Simulation summary

ScAgSi [Pnma] | r2SCAN | formation enthalpy: -0.6 eV per atom
monoclinic Cs2HfMo3O12 [C2/c] | r2SCAN | formation enthalpy: -2.5 eV per atom
tetragonal MnNi12Sb3 [P4/mmm] | PBEsol | formation enthalpy: -0.1 eV per atom
spinel cadmium indium selenide [Fd-3m] | r2SCAN+rVV10 | formation enthalpy: -0.7 eV per atom
L12 Fe3Pt [Pm-3m] | HSE06+D3 | formation enthalpy: -0.2 eV per atom
CdHfO3 [R-3] | r2SCAN | formation enthalpy: -2.8 eV per atom
hexagonal NaY2S3 [P6_3/mmc] | r2SCAN | formation enthalpy: -2.2 eV per atom
tetragonal Fe2WSi [P4/mmm] | r2SCAN | formation enthalpy: 0.0 eV per atom
monoclinic K2NaAcCl6 [P2_1/c] | r2SCAN+rVV10 | formation enthalpy: -2.5 eV per atom
orthorhombic Ba3PdAu3 [Imm2] | r2SCAN | formation enthalpy: -0.8 eV per atom
hexagonal MgZr5In3 [P6_3/mcm] | r2SCAN | formation enthalpy: -0.3 eV per atom
trigonal La2Pd3NiAl2 [P3m1] | r2SCAN+rVV10 (remark: doubtful: it includes the strain energy of another functional's geometry) | formation enthalpy: -0.8 eV per atom
cubic Ni3Ag [Pm-3m] | HSE06 | formation enthalpy: 0.3 eV per atom
tetragonal LaScRhSi2 [I-4m2] | r2SCAN | formation enthalpy: -1.0 eV per atom
tetragonal CaPd2Ge2 [P4/nmm] | r2SCAN | formation enthalpy: -0.7 eV per atom
trigonal Al3Ga3Sb4As2 [P3m1] | SG4 | formation enthalpy: -0.1 eV per atom